| compound | space group | theory | result |
|---|---|---|---|
| AgGaGe₂As₄ | #82 | r2SCAN meta-GGA | volume per atom 24 A^3/atom |
| Zn₂MnN₃ | #36 | r2SCAN meta-GGA | electric field gradient Vzz at Zn 1.72 ×10²¹ V/m²; EFG asymmetry (Zn) 0.51; unsigned quadrupole coupling constant (QCC) of Zn 5.08 MHz; frequency of the uppermost Zn NQR line 1.46 MHz; electric field gradient Vzz at Mn 2.62 ×10²¹ V/m²; EFG asymmetry (Mn) 0.18 |